Calculated properties

We ran r²SCAN on Tl2UO6 [P321] and found that its bulk modulus K is 124 GPa.
When Mn3Al [Pmmm] is calculated with r²SCAN, the lightness (L*) is 79, the redness (a*) is 1, the color parameter b* is 2 and the CIELAB chroma C* is 2.